Calculated properties

VMoO5 in Cm was studied in r2SCAN+U, where its nearest neighbours (V–O) equals 1.62 Å and its nearest neighbours (Mo–O) equals 1.74 Å.
Within DFT-HSE06, ZnPbPAs in No. 160 is found to have a calculated band gap of 0.00 eV.
Mg$_{5}$Pd$_{4}$Pt in No. 123 was studied in DFT-r2SCAN, where its nearest neighbours (Mg–Pt) equals 2.72 Å and its nearest neighbours (Mg–Pd) equals 2.73 Å.
AgIn$_{3}$P$_{2}$Se$_{2}$ in No. 115 was studied in r2SCAN+rVV10, where its band centre from the valence band top (filled shells, P 3p) equals -3.00 eV, its electrons per atom (filled shells, Se 4p) equals 4.7 and its band centre from the valence band top (filled shells, Se 4p) equals -2.86 eV.
YBiS$_{3}$ in No. 11 was studied in r2SCAN with spin–orbit coupling, where its undoped Seebeck coefficient (best conducting, 900 K) equals -408 μV/K, its undoped Seebeck coefficient (second, 900 K) equals 349 μV/K and its undoped Seebeck coefficient (third, 900 K) equals 899 μV/K.
ZrVSn in No. 129 was studied in DFT-r2SCAN (remark: The state that began with all its spins parallel has lost its moments, and lies 123 meV per spin above this order in r2SCAN, which is far less than parallel spins do in the model. So its spins don't follow the model, and none of these values can be relied on), where its Neel temperature equals 764 K, its mean field temperature equals 1430 K, its Curie Weiss temperature equals -2150 K, its magnon bandwidth equals 545 meV and its fastest magnon speed equals 170 km/s.
Lu$_{2}$HgO$_{4}$ in No. 12 was studied in DFT-r2SCAN, where its depth of the self-trapped electron's level equals 1.26 eV, its electron self-trapping energy equals 0.39 eV and its depth of the level of an electron self-trapped on Lu equals 0.00 eV.
AgH$_{2}$OCl in No. 51 (+2% biaxial strain in the (001) plane) was studied in r2SCAN+D4 (remark: doubtful), where its hole mass (harmonic mean over directions) equals 1.054 m_e.
Within PET-OMat-S (machine-learned potential), CdSiP2 in I-42d is found to have a volume of 21.7 Å³ per atom.
Within DFT-r2SCAN, BaMnIrP$_{2}$ in No. 119 (remark: metallic, and in good metals electrons carry most of the heat) is found to have a bulk over shear modulus of 1.99, a longitudinal sound speed of 4.05 km/s, a transverse sound speed of 2.22 km/s, a mean sound speed of 2.47 km/s, a Debye temperature of 272 K and a minimum lattice thermal conductivity of 0.64 W/(m K).
the pyrite-type rhodium dioxide(110) surface (6.8 Å film) was studied in mBEEF, where its density of states within about 0.2 eV of the Fermi level equals 0.672 states/eV per atom.
SrCaPd in No. 14 was studied in DFT-r2SCAN (remark: metallic, and in good metals electrons carry most of the heat), where its bulk over shear modulus equals 2.07, its longitudinal sound speed equals 3.34 km/s, its transverse sound speed equals 1.81 km/s, its mean sound speed equals 2.02 km/s, its Debye temperature equals 190 K and its minimum lattice thermal conductivity equals 0.39 W/(m K).
Within r2SCAN+rVV10, TlSbP$_{2}$S$_{6}$ in No. 4 is found to have an elastic constant (C46) of 3.1 GPa.
the ZnTi$_{4}$Se$_{8}$I(0001) surface in No. 160 was studied in r2SCAN+rVV10, where its surface energy equals 0.06 J/m².
Ge$_{2}$VO$_{6}$ in No. 15 was studied in r2SCAN+U with independent particles and r2SCAN+U's gap, where absorption reaches 1 per μm (remark: by direct transitions alone, 0.09 eV above the indirect gap), where its photon energy at which absorption reaches 1 per μm equals 1.23 eV.
AlSiS in No. 166 was studied in r2SCAN+rVV10, where its net moment equals 0.00 μB per atom.